Computed values

According to r2SCAN, tetragonal Sr₂CaPt₂ (space group P4/mbm, No. 127) has a mean Bader basin volume (Sr) of 20.2 Å³, a mean Bader basin volume (Ca) of 20.0 Å³ and a mean Bader basin volume (Pt) of 36.9 Å³.
According to r2SCAN+rVV10 with HSE06 band edges, a Ta₃I₇(001)/Cu₂ZnSnS₄(001) stack, lattice match 2 has a valence offset (film less substrate) of -0.337 eV and a conduction offset (film less substrate) of -0.424 eV.
According to r2SCAN, a (211)-oriented surface of tetragonal Cu₂CdO₄ (space group I4₁/a, No. 88) (O termination above CdO and, on the other side, Cu termination above O) has a mean surface energy of 1.35 J/m² and a mean tensile surface stress averaged over directions of 1.6 N/m.
At the r2SCAN+rVV10 with HSE06 band edges level, the As_Ge defect in rhombohedral ordered GeTe₀.₈₇₅Se₀.₁₂₅ (space group R3m, No. 160) (at (0, 0, 0.5), Wyckoff 3a) shows a transition level below conduction band (+1/0) of 0.04 eV.
According to PET-OMAD-S (machine-learned potential), monoclinic ordered RuAl₁.₇₅In₁.₂₅ (space group Cm, No. 8) has a shear modulus (Hill average) of 59.38 GPa, a Young's modulus (Hill average) of 149.4 GPa, a highest zone-centre vibration of the computed cell of 382.1 cm⁻¹, an energy of mixing from RuIn3 and RuAl3 in the P42/mnm structure of 40.36 meV/atom, a Poisson's ratio (Hill average) of 0.258 and a longitudinal speed of sound in a polycrystal of 5.329 km/s.
According to r2SCAN, RhPdP (space group P4/nmm) has an elastic constant (C11) of 250 GPa, an elastic constant (C12) of 147 GPa, an elastic constant (C13) of 121 GPa, an elastic constant (C33) of 353 GPa, an elastic constant (C44) of 36.4 GPa and an elastic constant (C66) of 106 GPa.
According to HSE06+SOC, Al0.6875Ga0.3125N/Al0.8125Ga0.1875N on GaN(0001) has an electron barrier from the first layer into the second of 0.199 eV, a calculated first layer's gap of 4.447 eV and a calculated second layer's gap of 4.669 eV.
At the Stillinger-Weber (force field) level, Cd2Hg3Te5 (space group R3m) shows a lowest optical phonon at the zone centre (negative if imaginary) of 23.64 cm⁻¹.
According to r2SCAN+SOC, n-type conduction in cubic SmRh₃C (space group Pm3̄m, No. 221) (remark: The undoped crystal's own electrons and holes change the coefficient by 10 μV/K or more up to 10²¹ per cm³ at 300 K, up to 10²¹ at 600 K and up to 10²¹ at 900 K, and the second set's often at heavier doping and lower temperature too. Those values hang on the overlap, and on giving electrons and holes the same relaxation time. r2SCAN can close a real gap. In the DFT code and without spin-orbit coupling, HSE06 gives these bands no gap) has a Seebeck coefficient at 900 K (doping 1e+18 per cm³) of -12 μV/K, a Seebeck coefficient at 900 K (doping 1e+19 per cm³) of -12 μV/K, a Seebeck coefficient at 900 K (doping 1e+20 per cm³) of -14 μV/K and a Seebeck coefficient at 900 K (doping 1e+21 per cm³) of -22 μV/K.
According to HSE06, monoclinic C₉H₁₁NO₅ (space group P2₁, No. 4) has a calculated least direct gap of 5.94 eV and a calculated band gap with spin-orbit coupling of 5.91 eV.
According to r2SCAN, hexagonal ZrAuGa (space group P6̄m2, No. 187) has a wavelength (dip in reflectance) of 400 nm and a reflectance (dip in reflectance) of 41 %.
According to r2SCAN+rVV10, monoclinic LiSbO₂ (space group P2₁/c, No. 14) has a nearest neighbours (Sb–O) of 1.89 Å and a nearest neighbours (Li–O) of 1.91 Å.